First-principles data

With DFT (PBEsol), we obtain for Fe5Co2Ni in Cmm2 (remark: another spin order may be lower) a total spin moment of 15.97 μB per formula unit.
With DFT-LDA, we obtain for Sc5O2 in C2/c a total spin moment of 0.00 μB per formula unit.
Calculations on FeCu in P4/mmm with DFT (PBEsol) yield a total spin moment of 2.51 μB per formula unit.
With r2SCAN+rVV10, we obtain for KTcAs in P4/nmm (remark: the magnetic order is undecided) a total spin moment of 0.00 μB per formula unit.
Calculations on BiCd2GaO6 in R3 with DFT (r2SCAN) yield a total spin moment of 0.00 μB per formula unit.
Calculations on BaSb2 in P21/c with DFT (r2SCAN) yield a total spin moment of 0.00 μB per formula unit.
With DFT (r2SCAN), we obtain for Mg3InN3 in P2/m a total spin moment of 0.00 μB per formula unit.
With revPBE, we obtain for inverse Heusler Fe2CoSi in F-43m a total spin moment of 5.0 μB per formula unit.
With TPSS, we obtain for Pt2Co4NiAl7 in Pm (remark: another spin order may be lower) a total spin moment of 3.03 μB per formula unit.
Calculations on monoclinic wolframite-type CuWO4 in P2/c with r2SCAN+U yield a total spin moment of 0.00 μB per formula unit.
Calculations on U2AsN2 in P-3m1 with optB86b-vdW+SOC yield a total spin moment of 2.07 μB per formula unit.
Calculations on Na2MnGeCl6 in R3 with r2SCAN+U yield a total spin moment of 0.00 μB per formula unit.
Calculations on LaVO3 in R-3c with AM05 (remark: other calculations of this phase find no net moment) yield a total spin moment of 1.99 μB per formula unit.
Calculations on MnTe in P42/mnm with DFT (PBEsol) (remark: not the ground state) yield a total spin moment of 4.90 μB per formula unit.
With DFT (r2SCAN), we obtain for KNa2Pu2O7 in Cmcm a total spin moment of 5.00 μB per formula unit.
Calculations on FePtNi3 in Imm2 with HSE03 (remark: another spin order may be lower) yield a total spin moment of 6.28 μB per formula unit.
With DFT (PBEsol), we obtain for Ti3CuC2 MAX phase a total spin moment of 0.00 μB per formula unit.
With DFT (r2SCAN), we obtain for AgRuTe4 in P2/m a total spin moment of 0.00 μB per formula unit.
With r2SCAN+rVV10, we obtain for As4S4 in C2/c a total spin moment of 0.00 μB per formula unit.
Calculations on YSc2Rh3Ni6 in C2/m with PBEsol+SOC (remark: another spin order may be lower) yield a total spin moment of 2.26 μB per formula unit.
Calculations on Ba2MgGa in Cmcm with DFT (r2SCAN) yield a total spin moment of 0.5 μB per formula unit.
With DFT (r2SCAN), we obtain for Sr2CuCoN2 in Pmmm a total spin moment of 0.00 μB per formula unit.
Calculations on PrAuSn in P63mc with HSEsol (remark: other calculations of this phase find no net moment) yield a total spin moment of 2.02 μB per formula unit.
With DFT (r2SCAN), we obtain for Fe3Ni2Cu3 in P4/mmm (remark: the magnetic order is undecided) a total spin moment of 10.06 μB per formula unit.
With r2SCAN+U, we obtain for Ni2FeO2(BO3) in Pbam a total spin moment of 3.00 μB per formula unit.
With r2SCAN+rVV10, we obtain for Th2VMn3 in P63/mmc a total spin moment of 0.00 μB per formula unit.
Calculations on Mn6InSn in P-6m2 with SCAN (remark: not the ground state) yield a total spin moment of 18.98 μB per formula unit.
With HSEsol, we obtain for AgIn31Sn8S32 in R3 a total spin moment of 0.00 μB per formula unit.
Calculations on tetradymite-type Sb2Te2Se in R-3m with r2SCAN+rVV10 yield a total spin moment of 0.00 μB per formula unit.
Calculations on Y4Fe2O9 in P21/c with r2SCANh (remark: the magnetic order is undecided) yield a total spin moment of 0.00 μB per formula unit.
Calculations on CaZnC3 in P6/mmm with DFT (PBEsol) yield a total spin moment of 0.00 μB per formula unit.
Calculations on In4SnTeSe4 in R3m with r2SCAN+rVV10 yield a total spin moment of 0.00 μB per formula unit.